First-principles data

formula	symmetry	system	method	remark	net magnetic moment [μB/atom]
Y3Ni2Ga7	Cmmm	-	r2SCAN	-	0.00
PdNi2Ga	P4/mmm	-1.6% equibiaxial strain in (110)	revTPSS	-	0.20
Na4MgNi4O10	P1	-	r²SCAN+U	-	0.11
Ti2AgAu	Pmm2	3 + 3 superlattice	PBEsol+SOC	doubtful: the result may owe much to the strain of another method's geometry	0.49
SrMoF6	C2/m	+1.5% (100) biaxial strain, out-of-plane dimension fixed	HSE03	-	0.25
LaVN2	C2	-	r2SCAN	-	0.00
U2MnC3	Immm	-	r2SCAN	-	0.00
ordered Mg0.75Hg0.25S	P-43m	-	r2SCAN	-	0.00
K4Ru2H7P4O18	P2_1/c	-	r2SCAN	-	0.09
MnCuGa	P-6m2	-	HSEsol	-	1.27
Sr7Mo4O19	C2/m	-	HSEsol	-	0.00
Fe3Pb2	R-3m	on the lattice of Fe3Sn2	PBEsol	-	1.24
Cd2InBi5	Cm	-	r²SCAN+rVV10	-	0.00
Na2CuMnO4	P2/m	-	r²SCAN+U	-	0.00
CrSiS3	R-3	-	r²SCAN+rVV10	-	0.00
Ba3Pt2O9	R-3c	-	r2SCAN	-	0.29
YbBiCl6	C2	-	r²SCAN+rVV10	-	0.00
Eu	Im-3m	-	vdW-DF2	in its own antiferromagnetic order	0.00
CsCePo2	R-3m	-	r²SCAN+rVV10	-	0.00
NiCr(PO4)2	P2_1/m	-	r²SCAN+U	-	0.00
YZnGaO4	P4_122	-	r2SCAN	-	0.00
Ni2Co3In3	P-62m	-	optPBE-vdW	-	0.51
NiMnSe2	P4/mmm	-	r²SCAN+rVV10	-	0.00
Ag2Cr3TaS8	R-3m	moments aligned ↑↑↓	MVS	-	0.21